First-principles data

* marcasite-type RuP$_2$ in Pnnm, orthorhombic, point defect C$_{\mathrm{P}}$, in the growth that favours it most: r²SCAN with HSE06 band edges (remark: further charges may be stable) energy of defect formation with the Fermi level at the gap centre 2.86 eV
* La3AgSiSe7 in P63, Si vacancy, in the growth that favours it most: r²SCAN with HSE06 band edges energy of defect formation with the Fermi level at the gap centre 1.96 eV
* CdSiAsP in Cc, Al on Si's site, in the growth that favours it most: r²SCAN with HSE06 band edges energy of defect formation with the Fermi level at the gap centre 0.15 eV
* Al$_{2}$BiS$_{4}$ in P4/nnc, tetragonal, vacant S site (Va$_{\mathrm{S}}$), defect formation energy minimized over growth conditions: r²SCAN with HSE06 band edges energy of defect formation with the Fermi level at the gap centre 2.48 eV